[MACE-MPA-0+D3(BJ) (machine-learned potential)] monoclinic Ga4STe3 (#8): cell volume = 438.0 Å³, number of atoms in the cell = 16
[DFT-PBE] orthorhombic MoSi6Ta2 (#71): cell volume (Z = 2) = 259.5 Å³
[MACE-MPA-0 (machine-learned potential)] RhCu2Mg3 (P4/mmm): cell volume (6 atoms) = 92.89 Å³
[r²SCAN+rVV10] monoclinic Pd5Se2 (#15): cell volume = 452.5 Å³, number of formula units Z = 4
[r²SCAN+D3(BJ)] cubic O3SrTi (#221): cell volume (Z = 1) = 59.09 Å³
[DFT-PBEsol] orthorhombic HfO8Ti3 (#71): cell volume = 260.3 Å³, number of formula units Z = 2, volume per atom = 10.85 Å³
[DFT (LDA)] Ga2Se2Te (I41md): cell volume = 549.4 Å³, number of atoms in the cell = 20
[PBE+D3(BJ)] Janus SnSSe (P3m1): cell volume = 71.87 Å³, number of atoms in the cell = 3